BaRh (R-3m, #166) by r²SCAN+rVV10 → ħω_p (intraband, unscreened) 2.49 eV, minimum unscreened ħω_p over polarizations 1.46 eV, energy of the lowest plasmon mode 6.94 eV, percentage of solar radiation absorbed by an opaque slab 53 %, fraction of daylight transmitted by a 10-nm-thick film 35 %, spectral width of the indefinite-permittivity range 0.00 eV
Y6In5Ga (Cmmm) by r2SCAN → ħω_p (intraband, unscreened) 3.55 eV, minimum unscreened ħω_p over polarizations 3.42 eV, energy of the lowest plasmon mode 12.63 eV, plasmonic figure of merit −ε′/ε″ at 633 nm 0.14, percentage of solar radiation absorbed by an opaque slab 39 %, fraction of daylight transmitted by a 10-nm-thick film 18 %
HfRhZn$_{11}$ (C2/m, #12) by r2SCAN → ħω_p (intraband, unscreened) 4.41 eV, minimum unscreened ħω_p over polarizations 4.10 eV, energy of the lowest plasmon mode 13.63 eV, plasmonic figure of merit −ε′/ε″ at 633 nm 0.20, percentage of solar radiation absorbed by an opaque slab 36 %, fraction of daylight transmitted by a 10-nm-thick film 24 %
InN$_2$STi$_4$ (P-6m2, #187) by r2SCAN → ħω_p (intraband, unscreened) 3.65 eV, minimum unscreened ħω_p over polarizations 2.82 eV, energy of the lowest plasmon mode 16.00 eV, plasmonic figure of merit −ε′/ε″ at 633 nm 0.09, percentage of solar radiation absorbed by an opaque slab 44 %, fraction of daylight transmitted by a 10-nm-thick film 25 %
Au$_2$CuZn (I-4m2, #119) by r2SCAN → ħω_p (intraband, unscreened) 8.37 eV, minimum unscreened ħω_p over polarizations 8.03 eV, plasmonic figure of merit −ε′/ε″ at 633 nm 2.9, percentage of solar radiation absorbed by an opaque slab 21 %, fraction of daylight transmitted by a 10-nm-thick film 49 %, spectral width of the indefinite-permittivity range 0.00 eV
Se$_4$Tb$_3$ (I-43d, #220) by r2SCAN → ħω_p (intraband, unscreened) 2.55 eV, energy of the lowest plasmon mode 17.93 eV, percentage of solar radiation absorbed by an opaque slab 70 %, fraction of daylight transmitted by a 10-nm-thick film 73 %, interband ε$_2$ averaged over 800–2500 nm 5.8
Mn$_2$NbTa$_3$ (P4/mmm, #123) by r2SCAN → ħω_p (intraband, unscreened) 5.13 eV, minimum unscreened ħω_p over polarizations 3.62 eV, energy of the lowest plasmon mode 21.69 eV, percentage of solar radiation absorbed by an opaque slab 39 %, fraction of daylight transmitted by a 10-nm-thick film 15 %, spectral width of the indefinite-permittivity range 0.00 eV
Ni$_8$Ru (I4/mmm, #139) by r2SCAN → ħω_p (intraband, unscreened) 5.76 eV, minimum unscreened ħω_p over polarizations 5.68 eV, plasmonic figure of merit −ε′/ε″ at 633 nm 0.56, percentage of solar radiation absorbed by an opaque slab 28 %, fraction of daylight transmitted by a 10-nm-thick film 16 %, spectral width of the indefinite-permittivity range 0.00 eV